Crystal	Space group	Theory	Unit cell volume (Z = 4) [Å³]
WRh<sub>2</sub>O<sub>6</sub>	Pbcn, orthorhombic	r²SCANh	382.0